Simulation summary

Crystal; Space group; Method; Field gradient Vzz (S) [×10²¹ V/m²]; Field gradient's asymmetry (S); Quadrupole coupling size (S) [MHz]; Highest NQR line (S) [MHz]
triclinic C15H14InNOS; P-1; r²SCAN+rVV10; 17.1; 0.78; 28.7; 15.7